Calculated properties

crystal	symmetry	method	result
rhombohedral Li5Ir2AlSi2	R3m, No. 160	r2SCAN meta-GGA	cell volume V (hexagonal axes) 400.5 Å³; number of atoms in the cell 30
rhombohedral MgLa2Te4	R-3m, No. 166	optB88-vdW	cell volume V (hexagonal axes, Z = 3) 752.0 Å³
Ta4W4Mo3	C2/m	EAM (force field)	cell volume V 363.2 Å³; number of atoms in the cell 22; volume per atom 16.51 Å³
As2S2Se	R-3m	rev-vdW-DF2	cell volume V (hexagonal axes, 15 atoms) 319.8 Å³
body-centered cubic Mo	-	GGA-PBEsol	cell volume V 30.68 Å³; number of atoms in the cell 2
monoclinic RbZnPO4	P21, No. 4	r2SCAN+rVV10	cell volume V (Z = 4) 416.9 Å³
monoclinic Sr2Ca2Pb2P2BiSb	Cm, No. 8	GGA-PBEsol	cell volume V 629.1 Å³; number of atoms in the cell 20
cubic SnZrF6	Fm-3m, No. 225	PET-MAD-S 1.6 (machine-learned potential)	cell volume V (Z = 4) 694.4 Å³
MgZn2O3	Imm2	r2SCAN meta-GGA	cell volume V 141.6 Å³; number of formula units Z 2
CoSn-type RhPb	-	GGA-PBE	cell volume V (6 atoms) 129.4 Å³
tetragonal ScRuGa5	P4/mmm, No. 123	WC	cell volume V (7 atoms) 117.2 Å³
rhombohedral LaInI	R-3m, No. 166	r2SCAN+rVV10	cell volume V (hexagonal axes, Z = 6) 656.6 Å³; volume per atom 36.48 Å³